Calculated properties

WO3 [P4/nmm] / DFT (PBE) / volume of the conventional unit cell: 114.7 Å³ / number of atoms in the cell: 8 / volume per atom: 14.34 Å³
K2MnSnTe4 [I-42m] / r2SCAN+rVV10 / volume of the conventional unit cell (Z = 2): 531.4 Å³